iridium monoboride (IrB) (space group P-6m2), N_i defect; DFT-r2SCAN; binding energy E_b of one inserted N atom -1.43 eV; effective volume of one added nitrogen atom 10.4 Å³; change in total magnetic moment of the cell on adding one N atom 0.00 μB